First-principles data

| Formula | Functional | Remark | Vibrational contribution to the entropy at 300 K [k_B per atom] | ZPVE [meV per atom] |
|---|---|---|---|---|
| amorphous Co0.69P0.24Mo0.07 | r²SCAN | a learned potential made the glass | 3.27 | 42.4 |
| amorphous SiH (atomic ratio Si:H = 88:12, mass density 2.258 g cm⁻³) | r2SCAN+rVV10 | a learned potential made the glass | 2.29 | 76.5 |
| amorphous Te0.45Ge0.4Se0.15 | r2SCAN+rVV10 | a learned potential made the glass | 5.41 | 22.1 |
| amorphous Al0.57Si0.25Mg0.18Ox | r2SCAN+rVV10 | a learned potential made the glass | 1.66 | 92.3 |
| amorphous Fe73Si17Nb10 | r²SCAN | a learned potential made the glass | 3.40 | 39.6 |
| amorphous Sn63Zn26In11 oxide | r2SCAN+rVV10 | a learned potential made the glass | 2.50 | 65.7 |
| amorphous W0.59Cu0.29Al0.12 | r²SCAN | a learned potential made the glass; some cells are partly ordered | 4.21 | 30.5 |
| amorphous HfSiOx (Hf:Si = 74:26) | r2SCAN+rVV10 | a learned potential made the glass | 2.25 | 77.1 |
| non-crystalline Si–C–O (14 at.% Si, 76 at.% C and 10 at.% O, density 2.637 g/cm³) | r2SCAN+rVV10 | a learned potential made the glass | 0.897 | 144 |
| amorphous silicon-carbon (28 at.% Si and 72 at.% C, mass density 2.176 g cm⁻³) | r2SCAN+rVV10 | a learned potential made the glass | 1.20 | 126 |
| amorphous Si37Ge10Te53 | r2SCAN+rVV10 | a learned potential made the glass | 4.61 | 33.6 |
| amorphous Bi0.49Ti0.31Nb0.2Ox | r2SCAN+rVV10 | a learned potential made the glass | 2.78 | 62.4 |
| amorphous Hf84Mg16 oxynitride with 21% N | r2SCAN+rVV10 | a learned potential made the glass | 2.43 | 67.8 |
| amorphous Hf0.31Al0.3Ti0.21Y0.18Ox | r2SCAN+rVV10 | a learned potential made the glass | 2.14 | 74.4 |
| amorphous B0.74N0.26 (mass density 2.911 g cm⁻³) | r2SCAN+rVV10 | a learned potential made the glass | 0.712 | 137 |
| amorphous GeTeOx (Ge:Te = 46:54) | r2SCAN+rVV10 | a learned potential made the glass | 2.60 | 69.6 |
| amorphous Si0.7La0.25Zr0.05Ox | r2SCAN+rVV10 | a learned potential made the glass | 2.07 | 90.6 |
| amorphous Ta0.46Ti0.44Ni0.1 | r²SCAN | a learned potential made the glass; some cells are partly ordered | 4.33 | 28.9 |
| amorphous Zn0.49Sn0.29Al0.12Ga0.1Ox | r2SCAN+rVV10 | a learned potential made the glass | 2.48 | 67.1 |
| amorphous Zr0.62Si0.38 | r²SCAN | a learned potential made the glass | 3.62 | 37.8 |
| amorphous Ta0.59Y0.35Ti0.06Ox | r2SCAN+rVV10 | a learned potential made the glass | 2.44 | 69.2 |
| amorphous Sb33Ge14Se53 | r2SCAN+rVV10 | a learned potential made the glass | 5.24 | 23.4 |
| amorphous aluminum silicon oxynitride (Al0.6Si0.4O1.093N0.404) | r2SCAN+rVV10 | a learned potential made the glass | 1.50 | 98.6 |
| amorphous LaYAlOx (La:Y:Al = 73:18:9) | r2SCAN+rVV10 | a learned potential made the glass | 3.04 | 52.5 |
| amorphous Mo52W33B15 | r²SCAN | a learned potential made the glass | 3.75 | 39.1 |
| amorphous In82Mg18 oxide | r2SCAN+rVV10 | a learned potential made the glass | 2.61 | 61.2 |
| amorphous Hf0.4Zr0.35Al0.25Ox | r2SCAN+rVV10 | a learned potential made the glass | 2.20 | 72.7 |
| amorphous Ge44Se35Te21 | r2SCAN+rVV10 | a learned potential made the glass | 5.10 | 24.3 |
| amorphous Si27As20Te53 | r2SCAN+rVV10 | a learned potential made the glass | 4.83 | 30.7 |
| amorphous Se0.55Sb0.25Ge0.1Te0.1 | r2SCAN+rVV10 | a learned potential made the glass | 5.32 | 23.3 |
| amorphous silicon-carbon-nitrogen (57 at.% Si, 31 at.% C and 12 at.% N, mass density 2.736 g cm⁻³) | r2SCAN+rVV10 | a learned potential made the glass | 1.47 | 93.8 |
| amorphous Si0.68Al0.21Y0.11Ox | r2SCAN+rVV10 | a learned potential made the glass | 1.79 | 97.8 |